{"formula": "NiPS", "sg": "Pbcn, orthorhombic", "xc": "HSE06", "calculated Eg^dir [eV]": 2.03, "calculated fundamental gap including spin–orbit effects [eV]": 1.93}
{"formula": "LaSc₃InN₅", "sg": "P4mm, tetragonal", "xc": "r²SCAN", "formation energy [eV atom⁻¹]": -1.29}
{"formula": "a-O₀.₆Sc₀.₄", "case": "interstitial N atom", "xc": "HSE06", "remark": "this method missed its lab check; a learned potential made the glass", "standard deviation over sites of the vertical charge transition level above the VBM, charge +1 to 0 [eV]": 0.46, "standard deviation over sites of the vertical charge transition level above the VBM, charge 0 to +1 [eV]": 0.37, "standard deviation over sites of the vertical charge transition level above the VBM, charge 0 to -1 [eV]": 0.36, "standard deviation over sites of the vertical charge transition level above the VBM, charge -1 to 0 [eV]": 0.23, "standard deviation over sites of the vertical charge transition level above the VBM, charge -2 to -1 [eV]": 0.18, "standard deviation over sites of the vertical charge transition level above the VBM, charge -2 to -3 [eV]": 0.26}
{"formula": "Cs₆HgS₄", "sg": "P6₃mc, hexagonal", "xc": "r2SCAN+rVV10", "Cs 5p electron count per atom (filled states)": 6.0, "mean energy of the filled cesium 5p states measured from the valence band edge [eV]": -8.21, "Hg 5d electron count per atom (filled states)": 10, "mean energy of the filled mercury 5d states measured from the valence band edge [eV]": -5.50, "S 3p electron count per atom (filled states)": 5.3, "mean energy of the filled sulfur 3p states measured from the valence band edge [eV]": -0.56}
{"formula": "Zr6N", "sg": "P-31m", "xc": "r²SCAN", "shear elastic modulus [GPa]": 57, "elastic modulus [GPa]": 145}
{"formula": "cubic PdSb₂(110) deposited on cubic LaAlO₃(110)", "xc": "r2SCAN+rVV10", "shortest distance across the interface [Å]": 2.12, "interface dipole [eV]": 0.78}
{"formula": "B2 NiMn", "sg": "Pm-3m", "xc": "HISS", "calculated band gap [eV]": 0.00, "observed": "NiMn (L1_0, P4/mmm): band gap = 0 eV (a metal, no gap)"}
{"formula": "Zn₃MnF₈", "sg": "Cm, monoclinic", "xc": "r2SCAN+U", "spacing between the uppermost valence band and the next one of like spin [eV]": 0.11}
{"formula": "SrMgSbF", "sg": "P4/nmm, tetragonal", "case": "La incorporated on the Sr sublattice, in the growth that favours it most", "xc": "r2SCAN with HSE06 band edges", "remark": "further charges may be stable", "formation energy at the VBM for charge state +1 [eV]": -0.68}
{"formula": "Zn₂Co₃O₈", "sg": "P6₃mc, hexagonal", "xc": "r2SCAN+U", "electron density-of-states effective mass [mₑ]": 19, "300 K effective density of conduction-band states NC [cm^-3]": 2.1e+21, "spacing of the two lowest conduction bands in the spin channel of the CBM [eV]": 0.00, "hole effective mass [mₑ]": 9.7, "density-of-states mass md* for holes [mₑ]": 9.8, "valence-band effective DOS at 300 K [cm^-3]": 7.7e+20}
{"formula": "MgTi₅Mn₄", "sg": "P4/mmm, tetragonal", "xc": "r²SCAN", "density ρ [g/cm3]": 5.43}
{"formula": "low-cristobalite gallium phosphate", "xc": "r²SCAN", "density ρ [g/cm3]": 3.27, "E_hull (compound itself excluded from the hull) [meV atom⁻¹]": 8, "cohesion energy [eV atom⁻¹]": 5.24, "observed": "density = 3.26 g/cm³ (orthorhombic (pseudotetragonal), metastable modification, X-ray density)"}
{"formula": "La2InRhO6", "sg": "P21/c", "xc": "r2SCAN shifted to the HSE06 gap", "n(589 nm) at 51° from c": 2.27, "refractive index at 589 nm for light polarized at 16° to a": 2.29, "real part of the refractive index for E ∥ b at 589 nm": 2.30}
{"formula": "Pm-3m ScPt3(100) on P63mc BeO(10-10)", "xc": "r2SCAN+rVV10", "remark": "this method failed a lab check: work of separation", "work of separation [J/m²]": 1.44}
{"formula": "ThTcAl", "sg": "Pnma", "xc": "r²SCAN", "real part ε1 of the complex permittivity for 633 nm light": 12, "imaginary part of the dielectric constant at a wavelength of 633 nm": 27}
{"formula": "Au₅Zn₂Ga₂", "sg": "C2/m, monoclinic", "xc": "r²SCAN", "shear elastic modulus [GPa]": 16.2, "elastic modulus [GPa]": 45.9, "Poisson's ratio": 0.42, "density ρ [g/cm3]": 12.8, "bulk modulus B [GPa]": 81.2, "universal elastic anisotropy (AU)": 7.7}
{"formula": "ZnGa2SeSTe2", "sg": "P1", "case": "-3% biaxial strain in the (100) plane", "xc": "r²SCAN", "lowest zone-center optical phonon frequency (negative if imaginary) [cm^-1]": 69.47, "average high-frequency dielectric constant": 7.794, "orientationally averaged refractive index in the long-wavelength limit": 2.792}
{"formula": "CsTl₂WCl₈", "sg": "P2/m, monoclinic", "xc": "r2SCAN+U+rVV10", "calculated band gap [eV]": 0.84}
{"formula": "Na₄ZnP₂", "sg": "R3̄m, rhombohedral", "xc": "SCAN", "remark": "doubtful: it includes the strain energy of another functional's geometry", "formation energy [eV atom⁻¹]": -0.50}
{"formula": "SrY₂GeN₄", "sg": "Cmcm, orthorhombic", "case": "p-type conduction", "xc": "HSE06 + spin-orbit coupling", "maximum PF/τ at 300 K [×10¹⁰ W/(m K² s)]": 22, "maximum PF/τ at 600 K [×10¹⁰ W/(m K² s)]": 39, "maximum PF/τ at 900 K [×10¹⁰ W/(m K² s)]": 51}
{"formula": "PbHg₄Se₅", "sg": "Imm2, orthorhombic", "case": "(100)-oriented surface, 6.6 Å film", "xc": "HSE06", "surface ionization energy [eV]": 5.49}
{"formula": "Ba₂Si₃O₈ (dibarium trisilicate)", "sg": "P2₁/c, monoclinic", "xc": "r2SCAN+rVV10", "maximum M2 (longitudinal acoustic mode) [10⁻¹⁵ s³/kg]": 2.05, "highest value of the Brillouin figure n⁷p²/(ρv) [10⁻⁹ m² s/kg]": 87.2, "pressure coefficient of the mean refractive index [10⁻³ per GPa]": 5.48, "max. stress optical coefficient (SOC) [per TPa]": 5.87}
{"formula": "Nb₃V₄W₂", "sg": "P3̄m1, trigonal", "xc": "r²SCAN", "cell volume per atom [Å³/atom]": 15.4}
{"formula": "Y₂Ga₉Sn", "sg": "P4/mmm, tetragonal", "case": "119Sn Mössbauer spectrum", "xc": "r²SCAN", "δIS (Sn, rel. to CaSnO₃ or SnO₂) [mm/s]": 2.74, "Sn quadrupole splitting [mm/s]": -0.64, "Sn-site Vzz [×10²¹ V/m²]": 7.73, "electric field gradient asymmetry η at the tin nucleus": 0.00}
{"formula": "TlInSe₂ (thallium indium diselenide)", "sg": "R3̄m, rhombohedral", "xc": "r2SCAN+rVV10", "total magnetic moment per atom [μB per atom]": 0.00}
{"formula": "PuSe₂Br₂", "sg": "P1̄, triclinic", "xc": "r2SCAN+rVV10 shifted to the HSE06 gap", "refractive index n (λ → ∞)": 2.62, "ε_inf": 6.88, "RI at 589 nm": 2.12, "birefringence in the long-wavelength limit": 0.308, "double refraction for 589 nm light": 0.472, "photon energy at which the direct absorption coefficient reaches 1 μm⁻¹ [eV]": 1.04}
{"formula": "YCoIn₅", "sg": "P4/mmm, tetragonal", "xc": "MS1", "calculated band gap [eV]": 0.00}
{"formula": "YMg₁₀Ag₂", "sg": "Fmmm, orthorhombic", "xc": "r²SCAN", "electron population outside the atomic regions per formula unit": 4.31}
{"formula": "MnFeCo₂", "sg": "P4/mmm, tetragonal", "case": "(001)-oriented surface", "xc": "r²SCAN", "specific surface energy [J/m²]": 2.65}
{"formula": "CsAgCdSe2", "sg": "I-4m2", "case": "on the lattice of CsAgCdTe2", "xc": "r²SCAN", "threshold energy for strong absorption (10 per micrometer) [eV]": 2.975, "reflectance at 589 nm [%]": 19.31, "RI at 589 nm": 2.522, "extinction coefficient at 589 nm": 0.312, "RI at 193 nm": 1.855, "extinction coefficient at 193 nm": 1.823}
{"formula": "Heusler Pd₂MnIn", "case": "double counting: fixed, kelvin: 600", "xc": "PBEsol+DMFT at 600 K with a fixed double counting, paramagnetic", "paramagnetic DMFT band gap [eV]": 0.0, "maximum persistent local moment μ_loc (one Cartesian component, paramagnetic DMFT) [μ_B]": 4.00, "maximum root-mean-square z component of the instantaneous local moment in DMFT [μ_B]": 4.12}
{"formula": "YMnSe3", "sg": "Pnma", "case": "(100) surface, ending in Se over Y", "xc": "r²SCAN", "displacement of surface selenium atoms away from the middle of the slab [Å]": 0.14}